Calculated properties

[SOGGA] V2MoRu3 in P4/mmm, (1 0 1) surface, 11.1 Å slab: E_vac − E_F = 3.94 eV
[r²SCAN] Sc3Ag2In in P4/mmm: shear modulus μ = 36.6 GPa, Young's modulus = 95.9 GPa, Poisson's ratio (μ) = 0.31, theoretical density = 6.20 g/cm3, bulk modulus of elasticity = 83.5 GPa, A^U = 1.4
[r²SCAN] 2H-SiC in P63mc: conduction-band Fröhlich electron–phonon coupling constant = 0.330, electron polaron binding energy = 40 meV, electron-polaron mass m_pol = 0.38 m_0, hole Fröhlich parameter α_h = 0.562, polaron binding energy for holes = 68 meV, polaronic hole mass = 1.3 m_0
[r2SCAN+rVV10] SrLaCuTe2S in Cmcm: highest lattice vibrational frequency = 281 1/cm, average phonon frequency = 118 1/cm, Debye temperature Θ_D based on the mean phonon frequency ⟨ω⟩ = 227 K, largest gap in the vibrational density of states (VDOS) = 14 1/cm, zero-point energy = 22.0 meV atom⁻¹, isochoric specific heat capacity (298 K) = 0.251 J/g·K